Compound & Symmetry & Method & Remark & Result \\
\hline
Fe5Pd7 & C2/m & MEAM (force field) & - & unit cell volume (24 atoms) 331.6 Å³ \\
EuRu2GaAs & I4mm & DFT (PBE) & - & cell volume (10 atoms) 188.1 Å³ \\
LaRuPO & P4/nmm, tetragonal & r2SCAN meta-GGA & - & unit cell volume 139.3 Å³; number of formula units Z 2; volume per atom 17.41 Å³ \\
Tl2TiS3 & P2_1/m, monoclinic & r2SCAN meta-GGA & - & unit cell volume (12 atoms) 287.9 Å³ \\
HfCu2In & Fm-3m, cubic & DFT-LDA & - & conventional cell volume 243.2 Å³; number of atoms in the cell 16 \\
Pd5AuIn4 & Immm, orthorhombic & r2SCAN meta-GGA & - & volume of the unit cell (20 atoms) 379.4 Å³ \\
CaCu5-type GdFe5 & P6/mmm & r2SCAN meta-GGA & - & unit cell volume 90.78 Å³; number of atoms in the cell 6; volume per atom 15.13 Å³ \\
In2HfZn3 & P4/mmm, tetragonal & HSE06 hybrid DFT & - & conventional cell volume 117.7 Å³; number of atoms in the cell 6 \\
Ga4NP2Sb & Pmm2 & HISS+SOC & - & cell volume 153.3 Å³; number of formula units Z 1 \\
MnFe2Co3Ni4 & Pmm2, orthorhombic & DFT (PBEsol) & doubtful & unit-cell volume (Z = 1) 105.1 Å³; volume per atom 10.51 Å³ \\
MgPtGa & P-6m2, hexagonal & DFT (PBEsol) & - & unit cell volume 48.34 Å³; number of formula units Z 1; volume per atom 16.11 Å³ \\
Nb5TcNi2B6 & Cm, monoclinic & r2SCAN meta-GGA & - & cell volume V 308.0 Å³; number of formula units Z 2 \\
Ca2Cu2In & Immm, orthorhombic & r2SCAN+SOC & - & volume of the conventional unit cell (Z = 2) 222.6 Å³; volume per atom 22.26 Å³ \\
Mn5Si3-type Y5Si3 & - & PBE0 & - & unit cell volume 392.8 Å³; number of atoms in the cell 16; volume per atom 24.55 Å³ \\
In2GaAlSiTe4 & P-3m1, trigonal & r2SCAN+rVV10 & - & cell volume (18 atoms) 566.3 Å³ \\
HfIr2 & Cmmm, orthorhombic & DFT (PBEsol) & - & unit-cell volume 188.6 Å³; number of atoms in the cell 12 \\